DFT results

compound & space group & method & unit cell volume (Z = 2) [Å³] & volume per atom [Å³] \\
\hline
TiAgAl & #107 & MACE-MPA-0 (machine-learned potential) & 98.61 & 16.43 \\